We ran r2SCAN+rVV10 with HSE06 band edges on the TaN(100) [Fm-3m]/LaAsTe(101) [Pnma] interface (remark: this method failed a lab check: a barrier's change between two metals on one substrate) and found that its E$_c$ − E$_F$ at the interface is 0.14 eV.
We ran r2SCAN+U on orthorhombic rubidium uranium tungsten oxide RbUWO$_6$ (Imma, No. 74) and found that its electron band mass is 1.00 m0.
When BaCuPo2O7 (Ama2) is calculated with r2SCAN shifted to the HSE06 gap, the calculated offset of the absorption onset above the band gap is 0.01 eV, the absorption threshold for vertical transitions at α = 10 μm⁻¹ is 2.33 eV, the direct-transition absorption coefficient α(589 nm) is 4.9 per μm and the ideal solar cell efficiency for a 0.5 μm thick absorber with direct absorption only is 28.7 %.
We ran r2SCAN on a neutral Sr vacancy defect in Sr-åkermanite (strontium magnesium disilicate) (strontium-rich environment) and found that its change in total magnetic moment is 0.0 μB.
When a substitutional Mg impurity at the Bi site in monoclinic Bi$_2$P$_4$O$_{13}$ (C2/c, No. 15) (at the defect's most favorable μ limit) is calculated with r2SCAN with HSE06 band edges (remark: further charges may be stable), the formation energy ΔE$_f$ with the Fermi level at the center of the bandgap is 0.79 eV.
We ran r2SCAN on orthorhombic lanthanum titanium nitride LaTi$_2$N$_2$ (Immm, No. 71) and found that its calculated E$_{gap}$ is 0.00 eV.
We ran r2SCAN on monoclinic calcium aluminum silicide Ca$_3$AlSi$_3$ (C2/m, No. 12) and found that its Si–Si nearest-neighbor distance is 2.44 Å, its distance between the nearest aluminum and silicon atoms is 2.51 Å and its distance between the nearest calcium and silicon atoms is 2.91 Å.
When monoclinic intermetallic Ag$_3$PdNi (P2/m, No. 10) (external pressure of 8 GPa) is calculated with PBEsol, the net magnetic moment μ is 0.02 μ_B/atom.